{"compound": "InGaBiBr", "space_group": "P6_3mc, No. 186", "method": "vdW-DF-cx", "cell volume (Z = 2) [Å³]": 271.7, "volume per atom [Å³]": 33.96}
{"compound": "ZrPd2Ag", "space_group": "I4/mmm, No. 139", "method": "r²SCAN-L", "cell volume [Å³]": 136.0, "number of atoms in the cell": 8}
{"compound": "GeSi11", "space_group": "P3m1, No. 156", "method": "PET-MAD-S 1.6 (machine-learned potential)", "cell volume [Å³]": 244.8, "number of atoms in the cell": 12}
{"compound": "Co4PdMn", "space_group": "Cm, No. 8", "method": "MACE-MPA-0 (machine-learned potential)", "cell volume (12 atoms) [Å³]": 145.8, "volume per atom [Å³]": 12.15}
{"compound": "TiRhPt", "space_group": "Imm2, No. 44", "method": "r²SCAN+SOC", "cell volume (Z = 2) [Å³]": 89.16}
{"compound": "bct indium metal", "method": "GGA-PBEsol", "cell volume [Å³]": 51.07, "number of atoms in the cell": 2}
{"compound": "Sn3SiC4", "space_group": "P-43m, No. 215", "method": "GGA-PBE", "cell volume [Å³]": 117.8, "number of formula units Z": 1}
{"compound": "Ba3Sr5Sn16", "space_group": "Pm, No. 6", "method": "HSE", "cell volume [Å³]": 838.2, "number of formula units Z": 1, "volume per atom [Å³]": 34.93}